First-principles data

| formula | symmetry | case | method | remark | result |
|---|---|---|---|---|---|
| MnNiSi2 | P2_1, #4 | - | r2SCAN meta-GGA | - | E_above_hull 29 meV atom⁻¹; cohesive energy 4.69 eV per atom; density of states at the Fermi level 0.18 per eV per atom; band-structure Sommerfeld coefficient γ_band 1.68 mJ/(mol K²); volumetric mass density 6.26 g/cm^3 |
| Mg8PtSn2 | Immm | - | r2SCAN meta-GGA | - | E_above_hull 67 meV atom⁻¹; cohesive energy 2.65 eV per atom; density of states at the Fermi level 0.28 per eV per atom; band-structure Sommerfeld coefficient γ_band 7.4 mJ/(mol K²); volumetric mass density 4.42 g/cm^3; SOC-corrected formation energy -0.296 eV per atom |
| HfReSi | P-62m, #189 | - | r2SCAN meta-GGA | - | E_above_hull 0.0 meV atom⁻¹; cohesive energy 7.03 eV per atom; density of states at the Fermi level 0.22 per eV per atom; band-structure Sommerfeld coefficient γ_band 1.56 mJ/(mol K²); volumetric mass density 13.89 g/cm^3; SOC-corrected formation energy -0.827 eV per atom |
| CuFeAlO4 | P4_122, #91 | - | r2SCAN+U | - | heat capacity at constant volume (50 K) 14.7 J/(mol K); heat capacity at constant volume (100 K) 42.7 J/(mol K); heat capacity at constant volume (200 K) 98.7 J/(mol K); heat capacity at constant volume (298 K) 130.2 J/(mol K); heat capacity at constant volume (600 K) 161.0 J/(mol K); heat capacity at constant volume (1000 K) 169.4 J/(mol K) |
| Ba3Pb2PaO9 | P-3m1, #164 | - | r2SCAN meta-GGA | - | E_above_hull 37 meV atom⁻¹; cohesive energy 5.47 eV per atom; density of states at the Fermi level 0.13 per eV per atom; band-structure Sommerfeld coefficient γ_band 4.7 mJ/(mol K²); volumetric mass density 7.87 g/cm^3; SOC-corrected formation energy -2.530 eV per atom |
| Zr6RuSi2 | P-62m, #189 | - | r2SCAN meta-GGA | - | E_above_hull 114 meV atom⁻¹; cohesive energy 6.13 eV per atom; density of states at the Fermi level 1.13 per eV per atom; band-structure Sommerfeld coefficient γ_band 24.03 mJ/(mol K²); volumetric mass density 6.60 g/cm^3 |
| Nb2MoSi2 | P4/mbm, #127 | - | PBEsol+DMFT | - | Sommerfeld coefficient γ 8.380 mJ/(mol K²) |
| BaInTe2 | P2_1/c, #14 | - | r2SCAN+rVV10 | - | E_above_hull 134 meV atom⁻¹; cohesive energy 3.61 eV per atom; density of states at the Fermi level 0.11 per eV per atom; band-structure Sommerfeld coefficient γ_band 1.04 mJ/(mol K²); volumetric mass density 5.22 g/cm^3; SOC-corrected formation energy -1.137 eV per atom |
| Zr2VTe6 | C2/m, #12 | - | PBEsol+DMFT | - | Sommerfeld coefficient γ 87.444 mJ/(mol K²) |
| YMg2As2 | P-3m1, #164 | - | r2SCAN meta-GGA | - | E_above_hull 94 meV atom⁻¹; cohesive energy 3.69 eV per atom; density of states at the Fermi level 0.29 per eV per atom; band-structure Sommerfeld coefficient γ_band 3.45 mJ/(mol K²); volumetric mass density 4.29 g/cm^3 |
| ZrV2N | P4/nmm, #129 | - | PBEsol+DMFT | - | Sommerfeld coefficient γ 10.756 mJ/(mol K²) |
| Sc3Bi2Se | Fddd, #70 | - | r2SCAN meta-GGA | - | E_above_hull 47 meV atom⁻¹; cohesive energy 4.33 eV per atom; density of states at the Fermi level 0.44 per eV per atom; band-structure Sommerfeld coefficient γ_band 6.24 mJ/(mol K²); volumetric mass density 7.05 g/cm^3; SOC-corrected formation energy -1.116 eV per atom |
| MgZn4S5 | P3m1, #156 | - | r2SCAN meta-GGA | - | vibrational contribution to the entropy at 50 K 29 J/(mol K); vibrational contribution to the entropy at 100 K 89 J/(mol K); vibrational contribution to the entropy at 200 K 202 J/(mol K); vibrational contribution to the entropy at 298 K 287 J/(mol K); vibrational contribution to the entropy at 600 K 451 J/(mol K); vibrational contribution to the entropy at 1000 K 577 J/(mol K) |
| Eu2AuGe3 | Fmmm, #69 | - | r2SCAN meta-GGA | - | E_above_hull 0.0 meV atom⁻¹; cohesive energy 3.99 eV per atom; density of states at the Fermi level 0.43 per eV per atom; band-structure Sommerfeld coefficient γ_band 6.12 mJ/(mol K²); volumetric mass density 8.45 g/cm^3; SOC-corrected formation energy -0.762 eV per atom |
| SrAu10Sn | Pmmm, #47 | - | r2SCAN meta-GGA | - | E_above_hull 60 meV atom⁻¹; cohesive energy 3.48 eV per atom; density of states at the Fermi level 0.37 per eV per atom; band-structure Sommerfeld coefficient γ_band 10.6 mJ/(mol K²); volumetric mass density 14.34 g/cm^3; SOC-corrected formation energy -0.204 eV per atom |
| amorphous As15Ge9Te56S20 | - | - | r2SCAN+rVV10 | a learned potential made the glass | S_vib at T = 300 K 5.34 k_B per atom; ZPE 25.0 meV atom⁻¹ |
| C8H8Cl2CoN4 | I4_122, #98 | - | r2SCAN+rVV10 | - | vibrational contribution to the entropy at 50 K 32 J/(mol K); vibrational contribution to the entropy at 100 K 92 J/(mol K); vibrational contribution to the entropy at 200 K 196 J/(mol K); vibrational contribution to the entropy at 298 K 281 J/(mol K); vibrational contribution to the entropy at 600 K 494 J/(mol K); vibrational contribution to the entropy at 1000 K 708 J/(mol K) |
| MoNiB2 | Pnma | - | r2SCAN meta-GGA | - | E_above_hull 21 meV atom⁻¹; cohesive energy 6.06 eV per atom; density of states at the Fermi level 0.23 per eV per atom; band-structure Sommerfeld coefficient γ_band 2.20 mJ/(mol K²); volumetric mass density 7.93 g/cm^3 |
| CoNiP | P4/nmm, #129 | (100) biaxial strain, ε = -3% | PBEsol+DMFT | - | Sommerfeld coefficient γ 1.440 mJ/(mol K²) |
| Zr2Nb4Au3C3 | C2/c | - | r2SCAN meta-GGA | - | E_above_hull 62 meV atom⁻¹; cohesive energy 6.46 eV per atom; density of states at the Fermi level 0.57 per eV per atom; band-structure Sommerfeld coefficient γ_band 16.1 mJ/(mol K²); volumetric mass density 10.5 g/cm^3; SOC-corrected formation energy -0.627 eV per atom |
| PdCr2S4 | Fd-3m | - | r2SCAN meta-GGA | - | E_above_hull 83 meV atom⁻¹; cohesive energy 4.07 eV per atom; density of states at the Fermi level 0.43 per eV per atom; band-structure Sommerfeld coefficient γ_band 7.14 mJ/(mol K²); volumetric mass density 4.54 g/cm^3 |
| Cu2AgAl3O6 | C2/m, #12 | - | r2SCAN meta-GGA | - | directionally averaged linear coefficient of thermal expansion (CTE) at 300 K 6.573 ppm/°C; Grüneisen constant γ at 300 K 1.222; CP(T = 300 K) 214.3 J/(mol K); entropy at 298.15 K 198.1 J/(mol K) |
| NbRuGa | P6_3/mmc, #194 | - | r2SCAN meta-GGA | - | E_above_hull 128 meV atom⁻¹; cohesive energy 5.59 eV per atom; density of states at the Fermi level 0.52 per eV per atom; band-structure Sommerfeld coefficient γ_band 3.69 mJ/(mol K²); volumetric mass density 9.66 g/cm^3 |
| Li8Pr7Ge10 | Cmmm | - | r2SCAN meta-GGA | - | E_above_hull 0.0 meV atom⁻¹; density of states at the Fermi level 0.14 per eV per atom; band-structure Sommerfeld coefficient γ_band 8.2 mJ/(mol K²); volumetric mass density 5.63 g/cm^3 |